DFT results

At the r2SCAN level, Sc$_{4}$TeSe [P2$_{1}$/m] shows a principal component of the electric field gradient at the tellurium site of 7.39 ×10²¹ V/m², an EFG asymmetry parameter η at the Te site of 0.94, a principal component of the electric field gradient at the selenium site of 7.40 ×10²¹ V/m² and an EFG asymmetry parameter η at the Se site of 0.72.